Simulation summary

With r2SCAN meta-GGA, we obtain for ScMgSn [P63/mmc, No. 194] a unit cell volume of 131.6 Å³ and a number of formula units Z of 2.
With r2SCAN meta-GGA, we obtain for PtAl5 [P-3m1, No. 164] a cell volume V of 94.49 Å³ and a number of atoms in the cell of 6.
With DFT (PBEsol), we obtain for Ba2CaNi3Sn3Ge6 [Fmm2, No. 42] a volume of the unit cell of 1251 Å³ and a number of formula units Z of 4.
Calculations on In3GaAs4 [Pm] with DFT (PBE) yield a cell volume V of 224.9 Å³, a number of atoms in the cell of 8 and a volume per atom of 28.12 Å³.